First-principles data

Q: What does rev-vdW-DF2 give for CuBr2 (space group C2/m)?
A: The cell volume is 149.8 Å³ and the number of formula units Z is 2.

Q: What does r²SCAN+rVV10 give for AuTaSbS5 (space group P-1)?
A: The cell volume (Z = 8) is 1439 Å³ and the volume per atom is 22.49 Å³.

Q: What does DFT-PBEsol give for Rh2Sb (space group Fm-3m)?
A: The cell volume is 212.1 Å³, the number of atoms in the cell is 12 and the volume per atom is 17.68 Å³.

Task: estimate the DFT (r2SCAN) result for Ni3Pt5 (space group Cmmm).
Answer: cell volume (16 atoms) 220.0 Å³

Task: estimate the DFT (r2SCAN) result for BaTeSe2 (space group P4mm).
Answer: cell volume 127.5 Å³ and number of formula units Z 1

Q: What does DFT-PBEsol give for GaAlBi2 (space group P-4m2)?
A: The cell volume (4 atoms) is 127.6 Å³ and the volume per atom is 31.89 Å³.

Task: estimate the r²SCAN+rVV10 result for Zr2TiSnN4Cl4 (space group Fmm2).
Answer: cell volume (48 atoms) 906.3 Å³

Q: What does r²SCAN-L give for Ti6Ga2C (space group P4/mmm)?
A: The cell volume is 136.0 Å³ and the number of atoms in the cell is 9.

Q: What does DFT (LDA) give for SnGe2Te3 (space group Cm)?
A: The cell volume is 332.4 Å³, the number of formula units Z is 2 and the volume per atom is 27.70 Å³.

Task: estimate the DFT (r2SCAN) result for Fe12Sn3Sb (space group P-6m2).
Answer: cell volume (16 atoms) 227.5 Å³

Q: What does DFT-PBEsol give for SrPdAuSiGe (space group C2)?
A: The cell volume (10 atoms) is 193.6 Å³.

Q: What does SevenNet-0 (machine-learned potential) give for KZn4AsO3 (space group P-6m2)?
A: The cell volume is 158.2 Å³ and the number of formula units Z is 1.

Task: estimate the r²SCAN+rVV10+SOC result for PbGeS2 (space group Amm2).
Answer: cell volume 181.1 Å³, number of formula units Z 2 and volume per atom 22.63 Å³

Task: estimate the rSCAN result for W2C (space group P-31m).
Answer: cell volume (Z = 3) 111.5 Å³

Task: estimate the DFT-PBEsol result for HfZrTi3MoN6 (space group Cm).
Answer: cell volume 244.9 Å³ and number of formula units Z 2

Task: estimate the PET-MAD-S 1.6 (machine-learned potential) result for RbCdBiF6 (space group P312).
Answer: cell volume (9 atoms) 188.3 Å³ and volume per atom 20.92 Å³

Q: What does MACE-MPA-0 (machine-learned potential) give for YIr2O6 (space group P-31m) (remark: not the ground state)?
A: The cell volume (9 atoms) is 114.7 Å³.

Task: estimate the DFT (r2SCAN) result for Pd8As2P (space group C2/m).
Answer: cell volume 332.7 Å³ and number of formula units Z 2

Q: What does r²SCAN+U give for Y2NiFeO6 (space group P21/c)?
A: The cell volume is 219.8 Å³ and the number of atoms in the cell is 20.

Task: estimate the r²SCAN+D3(BJ) result for Rh2CdHg3 (space group Cmmm).
Answer: cell volume 211.6 Å³ and number of formula units Z 2

Q: What does DFT-PBEsol give for HgZn2S3 (space group R3m)?
A: The cell volume (hexagonal axes, Z = 3) is 381.2 Å³ and the volume per atom is 21.18 Å³.

Q: What does MACE-MPA-0 (machine-learned potential) give for PdTe2 (space group Pa-3)?
A: The cell volume (12 atoms) is 300.6 Å³.

Task: estimate the DFT (r2SCAN) result for Ca3Ga4Si2 (space group C2/m).
Answer: cell volume 398.8 Å³ and number of atoms in the cell 18

Q: What does PET-OMAD-S (machine-learned potential) give for Sc2HfN3 (space group P-3m1)?
A: The cell volume is 67.23 Å³ and the number of atoms in the cell is 6.